First-principles data

1. Ba2PtSn [Amm2]: r²SCAN magnetic moment 0.00 μB/formula unit
2. InSnF7 [P2_1]: r2SCAN+rVV10 total magnetic moment per formula unit 0.00 μB